Calculations on the (110) NiY2Zn surface (P4/mmm, no. 123) (film thickness 12.1 Å) with DFT-r2SCAN yield a mean distance to the nearest neighbour of 2.841 Å, a distance between the film's outermost nuclei of 9.820 Å and a shortest distance between two atoms of 2.683 Å.